DFT results

formula  symmetry  functional  mean Cs Bader volume [Å^3]  mean Tl Bader volume [Å^3]  mean In Bader volume [Å^3]  mean Br Bader volume [Å^3]
Cs2TlInBr6  P21/c  r²SCAN+rVV10  41.2  30.0  15.2  41.1